Calculated properties

According to r2SCAN+rVV10, Tl2BaThSe4 (space group P2/m, No. 10) has an electrons per atom (filled shells, Tl 6s) of 1.9, a band centre from the valence band top (filled shells, Tl 6s) of -4.75 eV, an electrons per atom (filled shells, Tl 6p) of 0.9, an electrons per atom (filled shells, Ba 5p) of 6.0, a band centre from the valence band top (filled shells, Ba 5p) of -12.70 eV and an electrons per atom (filled shells, Th 6d) of 2.3.

According to r2SCAN+rVV10, GeTaS3 (space group Pnma, No. 62) has an electrons per atom (filled shells, Ge 4s) of 1.8, a band centre from the Fermi level (filled shells, Ge 4s) of -7.23 eV, an electrons per atom (filled shells, Ge 4p) of 1.9, an electrons per atom (filled shells, Ta 5d) of 3.8, an electrons per atom (filled shells, S 3p) of 4.4 and a band centre from the Fermi level (filled shells, S 3p) of -3.96 eV.

According to r²SCAN, Ti3Nb2Ge4 (space group Pnma) has an electrons per atom (filled shells, Ge 4p) of 3.0 and a band centre from the Fermi level (filled shells, Ge 4p) of -3.58 eV.

At the r²SCAN level, Y6Ru5Cu (space group Immm, No. 71) shows an electrons per atom (filled shells, Y 4d) of 2.1, a band centre from the Fermi level (filled shells, Y 4d) of -1.86 eV, an electrons per atom (filled shells, Ru 4d) of 7.5, a band centre from the Fermi level (filled shells, Ru 4d) of -1.49 eV, an electrons per atom (filled shells, Cu 3d) of 9.7 and a band centre from the Fermi level (filled shells, Cu 3d) of -3.09 eV.

According to r²SCAN, GdRu2SiC (space group Cmcm, No. 63) has an electrons per atom (filled shells, Gd 5d) of 2.1, an electrons per atom (filled shells, Gd 4f) of 7.1, a band centre from the Fermi level (filled shells, Gd 4f) of -4.92 eV, an electrons per atom (filled shells, Ru 4d) of 7.3, a band centre from the Fermi level (filled shells, Ru 4d) of -2.98 eV and an electrons per atom (filled shells, Si 3p) of 2.7.

At the r²SCAN level, Rh4Zn3Si (space group I4/mmm, No. 139) shows an electrons per atom (filled shells, Rh 4d) of 8.6, a band centre from the Fermi level (filled shells, Rh 4d) of -2.53 eV, an electrons per atom (filled shells, Zn 3d) of 10, a band centre from the Fermi level (filled shells, Zn 3d) of -7.08 eV, an electrons per atom (filled shells, Si 3p) of 2.8 and a band centre from the Fermi level (filled shells, Si 3p) of -4.66 eV.

According to r²SCAN, Sr6V9O2S22 (space group P-1, No. 2) has an electrons per atom (filled shells, V 3d) of 3.5, a band centre from the valence band top (filled shells, V 3d) of -2.63 eV, an electrons per atom (filled shells, O 2p) of 4.9, a band centre from the valence band top (filled shells, O 2p) of -4.93 eV, an electrons per atom (filled shells, S 3p) of 4.7 and a band centre from the valence band top (filled shells, S 3p) of -3.14 eV.

According to r²SCAN, Cr5GeB2 (space group I4/mcm, No. 140) has an electrons per atom (filled shells, Cr 3d) of 5.1, a band centre from the Fermi level (filled shells, Cr 3d) of -2.62 eV, an electrons per atom (filled shells, Ge 4s) of 1.3, a band centre from the Fermi level (filled shells, Ge 4s) of -10.18 eV, an electrons per atom (filled shells, Ge 4p) of 3.1 and a band centre from the Fermi level (filled shells, Ge 4p) of -4.20 eV.

According to r²SCAN, Rb3ZnSn4 (space group Pmmn, No. 59) has an electrons per atom (filled shells, Rb 4p) of 6.0, a band centre from the Fermi level (filled shells, Rb 4p) of -13.12 eV, an electrons per atom (filled shells, Zn 3d) of 10, a band centre from the Fermi level (filled shells, Zn 3d) of -7.96 eV, an electrons per atom (filled shells, Sn 5s) of 1.7 and a band centre from the Fermi level (filled shells, Sn 5s) of -7.27 eV.

According to r²SCAN, Li3US4 (space group P2/c) has an electrons per atom (filled shells, U 6d) of 2.7, an electrons per atom (filled shells, U 5f) of 2.8, a band centre from the valence band top (filled shells, U 5f) of -0.91 eV, an electrons per atom (filled shells, S 3p) of 4.7 and a band centre from the valence band top (filled shells, S 3p) of -1.98 eV.

At the r2SCAN+U level, Cs2Cu2P6O18·8H2O (space group P-1, No. 2) shows an electrons per atom (filled shells, P 3p) of 1.2, a band centre from the valence band top (filled shells, P 3p) of -5.76 eV, an electrons per atom (filled shells, O 2p) of 5.0 and a band centre from the valence band top (filled shells, O 2p) of -3.28 eV.

According to r²SCAN, MnNi3Ga (space group C2/c) has an electrons per atom (filled shells, Mn 3d) of 5.6, a band centre from the Fermi level (filled shells, Mn 3d) of -2.86 eV, an electrons per atom (filled shells, Ni 3d) of 8.9, a band centre from the Fermi level (filled shells, Ni 3d) of -2.01 eV, an electrons per atom (filled shells, Ga 4s) of 1.3 and a band centre from the Fermi level (filled shells, Ga 4s) of -7.77 eV.